Crystal & Symmetry & Theory & Result \\
\hline
Nb2N3 & Immm, #71 & DFT (r2SCAN) & cell volume 120.6 Å³; number of formula units Z 2 \\
GaBSb2 & P3m1, #156 & PET-OMAD-S (machine-learned potential) & unit cell volume (Z = 1) 90.85 Å³; volume per atom 22.71 Å³ \\
Hg5S2Se2Te & I-4m2, #119 & DFT (PBE) & unit cell volume 607.7 Å³; number of atoms in the cell 20; volume per atom 30.39 Å³ \\
GaScAl2N4 & I-4m2 & MACE-MPA-0 (machine-learned potential) & conventional cell volume 155.2 Å³; number of formula units Z 2 \\